Computed values

r²SCAN+rVV10 shifted to the HSE06 gap run on TlHgIF2 (P2_1/m, no. 11) finished: theoretical energy difference ΔE (absorption onset minus band gap) = 0.39 eV, E_onset (direct absorption, α = 10/μm) = 3.19 eV, direct absorption coefficient at 589 nm = 0.00 per μm, photovoltaic efficiency limit of a 0.5 μm film from direct optical transitions = 8.5 %
r²SCAN shifted to the HSE06 gap run on MgAuF6 (C2/c, no. 15) finished: theoretical energy difference ΔE (absorption onset minus band gap) = 0.08 eV, E_onset (direct absorption, α = 10/μm) = 2.77 eV, direct absorption coefficient at 589 nm = 0.00 per μm, photovoltaic efficiency limit of a 0.5 μm film from direct optical transitions = 8.6 %